DFT results

## CaMg3O4 (Pm-3m, #221)
r²SCAN results
static εr: 17

## KGdTe2 (R-3m)
r²SCAN+rVV10 and PBEsol results
static εr: 13

## ScSiSe3 (R-3, #148)
r²SCAN and r²SCAN+rVV10 results
static εr: 12

## Ca2Mg2CuP3 (P63/mmc, #194)
r²SCAN results
static εr: 15

## BaCu2(TeO3)2Cl2 (P21, #4)
r²SCAN and HSE06 results
static εr: 10

## K2SCl6 (C2/m, #12)
GGA-PBEsol results
static εr: 10

## anticotunnite Li2S, -1.5% biaxial strain in the (100) plane, other dimensions held
GGA-PBEsol results
static εr: 12

## Ge(SO3)2 (P21/c, #14)
r²SCAN results
static εr: 7

## LaYNb2O8 (I-4, #82)
GGA-PBEsol results
static εr: 20

## Ca2InIrO6 (P21/c, #14)
PBEsol+U results
static εr: 21

## Rb3K3BaHfNb6O21 (R3, #146)
r²SCAN results
static εr: 42

## ordered Hg0.5Cd0.5S (Pmn21, #31)
r²SCAN and r²SCAN+rVV10 results
static εr: 13